First-principles data

With r²SCAN+D4, we obtain for ScTa$_{4}$C$_{3}$F (P$\bar{3}$m1, No. 164) a magnetic moment per formula unit of 0.00 μB.